At the r2SCAN level, NbFe2Ni8 in C2/m shows an energy above hull of 78 meV/atom, a cohesive energy of 4.92 eV/atom, a states at Fermi level of 0.82 per eV per atom, an unenhanced Sommerfeld coefficient of 21.3 mJ/(mol K²) and a density of 8.95 g/cm³.
According to PBEsol+DMFT, PdNiAgIn2 in #156 has an electronic heat capacity coefficient γ of 7.195 mJ/(mol K²).
According to r2SCAN, Sr3CuAg in #12 has an energy above hull of 40 meV/atom, a cohesive energy of 2.54 eV/atom, a states at Fermi level of 0.68 per eV per atom, an unenhanced Sommerfeld coefficient of 8.00 mJ/(mol K²) and a density of 3.98 g/cm³.
At the r²SCAN+rVV10 level, amorphous Si78B22 oxide (remark: a learned potential made the glass) shows a vibrational entropy at 300 K of 1.67 k_B per atom and a zero-point energy of 110 meV/atom.